Simulation summary

Compound; Space group; System; Method; Remark; Energy of formation [eV/atom]; measured
HfSi2GeO8; Cmm2; -; DFT-HSE06; doubtful: it includes the strain energy of another functional's geometry; -2.6; -
SrNi3Sb2As; P42/mmc; -; DFT-r2SCAN; -; -0.4; -
ZrPd12Cu6; R-3; -; DFT-r2SCAN; -; -0.2; -
Hf2Zr2S7Se; P3m1; -; r2SCAN+D3(BJ); -; -1.8; -
MgZn2HgSe2Te2; Pm; -; DFT (LDA); doubtful: it includes the strain energy of another functional's geometry; -0.5; -
CsRb2UCl6; P21/c; -; r2SCAN+U; -; -2.3; -
In3Ga2As2Sb3; R3m; -; SevenNet-0 (machine-learned potential); -; -0.2; -
Na2B8O13; P21/c; -; SCAN; -; -2.6; formation enthalpy = -1413.2 kcal/mol (298 K)
C3H5N13O2; C2/c; -; r2SCAN+rVV10; -; 0.1; -
Na2LiAu3C6; R32; -; PET-OMat-S+D3(BJ) (machine-learned potential); -; 0.3; -
RbHTe; P21/m; -; SevenNet-0 (machine-learned potential); -; -0.5; -
Ta2FeB2; P4/mbm; -; DFT-r2SCAN; -; -0.7; -
CaNiRuGe2; I-4m2; -; DFT-r2SCAN; -; -0.6; -
Ti5Ni4Ir; P4/mmm; -; DFT-r2SCAN; -; -0.5; -
ScNbSi; I4/mmm; -; DFT-r2SCAN; -; -0.7; -
ZrTaAl2; Pnma; -; DFT-r2SCAN; -; -0.4; -
NaAg3Bi2Ni4V6O24; P-1; -; r2SCAN+U; -; -1.8; -
Pd6AuSn2; C2/m; -; DFT-r2SCAN; -; -0.4; -
LuAgO2; P63/mmc; -; DFT-r2SCAN; -; -2.5; -
NiPdZn5; P4/mmm; -; DFT-r2SCAN; -; -0.2; -
Hf2Zr2C2SeS; P-6m2; superlattice with 1/1 periodicity; PET-OMAD-S (machine-learned potential); -; -1.4; -
MgBeZn2Se4; I-42m; -; DFT-HSE06; -; -1.0; -
CaO2; Immm; -; DFT-r2SCAN; -; -2.1; CaO2 (CaC2 type, I4/mmm): formation enthalpy = -157.5 kcal/mol (298 K)
Nb6Ru7; R-3m; -; r2SCAN+SOC; doubtful: it includes the strain energy of another functional's geometry; -0.2; -